Calculated properties

| Compound | Symmetry | System | Method | Result |
|---|---|---|---|---|
| orthorhombic SrB$_{2}$S$_{4}$ | Cccm | evaluated at temperature T = 600 K | r²SCAN | cutoff frequency for 50% of the phonon heat transport 128 cm-1; cutoff frequency for 90% of the phonon heat transport 287 cm-1 |
| MnOSe | Pnma | at 300 K | r²SCAN+rVV10 | cutoff frequency for 50% of the phonon heat transport 67 cm-1; cutoff frequency for 90% of the phonon heat transport 132 cm-1 |
| Heusler Fe$_{2}$TiSi | - | evaluated at temperature T = 300 K | r²SCAN | cutoff frequency for 50% of the phonon heat transport 209 cm-1; cutoff frequency for 90% of the phonon heat transport 305 cm-1 |
| double perovskite Sr$_{2}$GdSbO$_{6}$ | - | evaluated at temperature T = 600 K | r²SCAN | cutoff frequency for 50% of the phonon heat transport 56 cm-1; cutoff frequency for 90% of the phonon heat transport 196 cm-1 |
| monoclinic LaCuTe$_{2}$ | P2$_{1}$/c | evaluated at temperature T = 300 K | r²SCAN+rVV10 | cutoff frequency for 50% of the phonon heat transport 29 cm-1; cutoff frequency for 90% of the phonon heat transport 73 cm-1 |
| triclinic ZnIn$_{2}$Se$_{3}$S | P1 | evaluated at temperature T = 600 K | r²SCAN+rVV10 | cutoff frequency for 50% of the phonon heat transport 34 cm-1; cutoff frequency for 90% of the phonon heat transport 64 cm-1 |
| orthorhombic Sr$_{2}$SnS$_{3}$F$_{2}$ | Pnma | evaluated at temperature T = 300 K | r²SCAN | cutoff frequency for 50% of the phonon heat transport 45 cm-1; cutoff frequency for 90% of the phonon heat transport 141 cm-1 |
| Mg3V2O8 | R-3m | at 600 K | r²SCAN | cutoff frequency for 50% of the phonon heat transport 95 cm-1; cutoff frequency for 90% of the phonon heat transport 334 cm-1 |
| RbAu(IO3)4 | C2 | at 600 K | r²SCAN | cutoff frequency for 50% of the phonon heat transport 29 cm-1; cutoff frequency for 90% of the phonon heat transport 184 cm-1 |
| BaPtH4 | Immm | at 300 K | r²SCAN | cutoff frequency for 50% of the phonon heat transport 52 cm-1; cutoff frequency for 90% of the phonon heat transport 89 cm-1 |
| rhombohedral Ca$_{2}$Ti$_{7}$O$_{16}$ | R$\bar{3}$ | evaluated at temperature T = 300 K | r²SCAN | cutoff frequency for 50% of the phonon heat transport 90 cm-1; cutoff frequency for 90% of the phonon heat transport 284 cm-1 |
| tetragonal Pd(BF$_{4}$)F | P4/n | evaluated at temperature T = 300 K | r²SCAN | cutoff frequency for 50% of the phonon heat transport 54 cm-1; cutoff frequency for 90% of the phonon heat transport 188 cm-1 |
| rhombohedral HgZnTe$_{2}$ | R3m | evaluated at temperature T = 300 K | r²SCAN+rVV10 | cutoff frequency for 50% of the phonon heat transport 39 cm-1; cutoff frequency for 90% of the phonon heat transport 81 cm-1 |
| monoclinic Pt(SO$_{4}$)$_{2}$ | C2/m | evaluated at temperature T = 600 K | r²SCAN+rVV10 | cutoff frequency for 90% of the phonon heat transport 326 cm-1 |
| cubic Sr$_{2}$FeAsO$_{6}$ | Fm$\bar{3}$m | evaluated at temperature T = 600 K | r²SCAN+U | cutoff frequency for 50% of the phonon heat transport 112 cm-1; cutoff frequency for 90% of the phonon heat transport 314 cm-1 |